Formula & Symmetry & Method & Unit cell volume [Å³] & Number of atoms in the cell & Volume per atom [Å³] \\
\hline
La$_{3}$B$_{2}$ & P4/mbm & DFT-r2SCAN & 227.8 & 10 & 22.78 \\